DFT results

TaTe2Cl6 (P-1) by r2SCAN+rVV10 → average Bader charge of Ta 2.61 e, average Bader charge of Te 0.40 e, average Bader charge of Cl -0.57 e
C$_{10}$H$_{13}$AgO$_{2}$S$_{2}$ (P-1) by r2SCAN+rVV10 → average Bader charge of Ag 0.54 e, average Bader charge of H 0.07 e, average Bader charge of C 0.09 e, average Bader charge of O -1.25 e, average Bader charge of S 0.03 e
TiPt2Cu (Pmmn) by DFT-r2SCAN → average Bader charge of Ti 1.64 e, average Bader charge of Pt -0.89 e, average Bader charge of Cu 0.14 e
yttrium nickel hafnium nitride YNiHf$_{2}$N$_{4}$ (Cmcm) by DFT-r2SCAN → average Bader charge of Y 2.01 e, average Bader charge of Ni 0.44 e, average Bader charge of Hf 2.31 e, average Bader charge of N -1.77 e
MgNiPdIn (F-43m) by DFT-r2SCAN → average Bader charge of Mg 1.60 e, average Bader charge of Ni -0.65 e, average Bader charge of Pd -1.18 e, average Bader charge of In 0.24 e
silver tin fluoride Ag$_{4}$SnF$_{10}$ (I4/m) by DFT-r2SCAN → average Bader charge of Ag 1.09 e, average Bader charge of Sn 2.82 e, average Bader charge of F -0.72 e
rubidium lanthanum bismuth sulfide Rb$_{3}$LaBi$_{2}$S$_{6}$ (C2/m) by r2SCAN+rVV10 → average Bader charge of Rb 0.80 e, average Bader charge of La 1.92 e, average Bader charge of Bi 1.38 e, average Bader charge of S -1.18 e
Fe8Co2Si (C2/m) by DFT-r2SCAN → average Bader charge of Fe 0.08 e, average Bader charge of Co -0.17 e, average Bader charge of Si -0.26 e
TiNi7 (Fm-3m) by DFT-r2SCAN → average Bader charge of Ti 1.40 e, average Bader charge of Ni -0.20 e
potassium bismuth plutonium sulfide K$_{3}$Bi$_{3}$PuS$_{8}$ (R-3m) by r2SCAN+rVV10 → average Bader charge of K 0.82 e, average Bader charge of Bi 1.39 e, average Bader charge of Pu 1.94 e, average Bader charge of S -1.07 e
Ca$_{4}$SbAsO (I4mm) by DFT-r2SCAN → average Bader charge of Ca 1.43 e, average Bader charge of Sb -2.10 e, average Bader charge of As -2.10 e, average Bader charge of O -1.54 e
C$_{9}$H$_{3}$F$_{5}$O$_{2}$ (P-1) by r2SCAN+rVV10 → average Bader charge of C 0.54 e, average Bader charge of H 0.30 e, average Bader charge of O -1.23 e, average Bader charge of F -0.67 e